Simulation summary

formula & space group & system & method & result \\
\hline
orthorhombic TlP5 & Pmc21 & evaluated at temperature T = 300 K & DFT-r2SCAN & 3rd-order/2nd-order force ratio in percent for thermal displacements with classical statistics 16; percent 4-phonon contribution to τ⁻¹ of heat-carrying phonons 20; coherences' conductivity κ_C as a percentage of total lattice thermal conductivity 18 \\
hexagonal BaLa2In6 & P6/mmm & - & DFT-r2SCAN & elastic stiffness C11 102 GPa; elastic stiffness C12 28.1 GPa; elastic stiffness C13 35.5 GPa; elastic stiffness C33 43.8 GPa; elastic stiffness C44 39.7 GPa \\
tetragonal Hf2In3 & P4/m & - & DFT-r2SCAN & volume-normalized absorption cross section of a small nanosphere in water (400–700 nm) 11 μm²/μm³; volume-normalized absorption cross section of a small nanosphere in water (700–1350 nm) 5.0 μm²/μm³ \\
EuPdH3 & Pm-3m & (111) surface, ending in Pd over EuH3 and, on the other side, ending in EuH3 over Pd & DFT-r2SCAN & average surface energy of the two slab faces 1.00 J/m^2; tensile surface stress averaged over both faces and all in-plane directions 0.4 N/m \\
tetragonal Ti4FeIr5 & P4/mmm & - & DFT-r2SCAN & size of the spin moment per iron atom with spin-orbit interaction included 3.11 μB; net spin moment with SOC 4.08 μB per formula unit \\
KCuO & I4/mmm & - & DFT-r2SCAN & K 3p electron count per atom (filled states) 6.0; centre of gravity of the occupied K 3p states with respect to the top of the valence band -13.71 eV; Cu 3d electron count per atom (filled states) 9.6; centre of gravity of the occupied Cu 3d states with respect to the top of the valence band -1.80 eV; O 2p electron count per atom (filled states) 5.2; centre of gravity of the occupied O 2p states with respect to the top of the valence band -3.42 eV \\
ScZrZn3 & Cmcm & (001) surface, 8.5 Å film & DFT-PBEsol & γ_surf 1.71 J/m^2 \\
monoclinic CrNbSe4S & P21/m & evaluated at temperature T = 600 K & r2SCAN+rVV10 & 3rd-order/2nd-order force ratio in percent for thermal displacements with classical statistics 24; percent 4-phonon contribution to τ⁻¹ of heat-carrying phonons 8; coherences' conductivity κ_C as a percentage of total lattice thermal conductivity 5 \\